Simulation summary

1. Ba2MgB6O12 (No. 148), O_i defect, at the defect's most favorable μ limit: r2SCAN with HSE06 band edges (remark: further charges may be stable) formation energy for E_F in the middle of the band gap 0.82 eV
2. Fe2ICl6 (No. 15): r2SCAN+U+rVV10 DOS at E_F 0.11 per eV per atom
3. Rh3BiTe (No. 26): r²SCAN free-carrier plasma energy without interband screening 2.88 eV, lowest bare plasma energy over all polarisations 1.65 eV, lowest plasmon excitation energy 19.57 eV, plasmonic quality factor −ε_1/ε_2 at 633 nm 0.04, α_s (opaque sample) 43 %, VLT (10 nm film) 21 %
4. NaFeCl5 (No. 15): r2SCAN+U+rVV10 shifted to the HSE06 gap calculated E_onset − E_g 0.06 eV, absorption threshold for vertical transitions at α = 10 μm⁻¹ 1.27 eV, linear absorption coefficient (direct transitions, 589 nm) 14 per μm, ideal solar cell efficiency η (thickness L = 0.5 μm, direct absorption) 31.4 %
5. Hf2NbAg (No. 123): r²SCAN reflectivity (450 nm) 48 %, reflectivity (550 nm) 50 %, reflectivity (633 nm) 54 %, reflectivity (650 nm) 55 %
6. NaLa(SO4)2 (No. 2), free carriers (electrons): r2SCAN+SOC (remark: The electrons are so heavy that they may hop rather than move in bands, which the calculation assumes) S (300 K, doping 1e+18 cm⁻³) -867 uV/K, S (300 K, doping 1e+19 cm⁻³) -669 uV/K, S (300 K, doping 1e+20 cm⁻³) -470 uV/K, S (300 K, doping 1e+21 cm⁻³) -271 uV/K
7. alpha-Zn2V2O7, temperature: 300 K: r²SCAN median mean free path (MFP) of heat-conducting phonons 16 nm, median phonon group velocity (heat-carrying modes) 2.5 km s⁻¹, median τ_ph (heat carriers) 5.9 ps
8. La2Zn3Ga5 (No. 72): r²SCAN resistivity–mean free path product along the worst axis 29.3 ×10⁻¹⁶ Ω m²
9. MgIr2 (P63/mmc): r²SCAN 11 component of the elastic stiffness tensor in Voigt notation 347 GPa, 12 component of the elastic stiffness tensor in Voigt notation 173 GPa, 13 component of the elastic stiffness tensor in Voigt notation 141 GPa, 33 component of the elastic stiffness tensor in Voigt notation 350 GPa, 44 component of the elastic stiffness tensor in Voigt notation 35.9 GPa
10. Na2ThF6 (P321), holes: HSE06+SOC S (600 K, doping 1e+18 cm⁻³) 813 uV/K, S (600 K, doping 1e+19 cm⁻³) 614 uV/K, S (600 K, doping 1e+20 cm⁻³) 416 uV/K, S (600 K, doping 1e+21 cm⁻³) 218 uV/K
11. Ca2GaSnN (No. 11): r²SCAN main component V_zz of the EFG tensor at Ga 17.2 ×10²¹ V/m², η of the EFG at Ga 0.44, Ga NQCC (absolute value) 71.1 MHz, Ga NQR frequency ν_NQR (highest line) 36.6 MHz, main component V_zz of the EFG tensor at Sn 4.06 ×10²¹ V/m², η of the EFG at Sn 0.85
12. Ag2CdPdCl6 (No. 1): r2SCAN+rVV10 average volume per atom 23.2 A^3/atom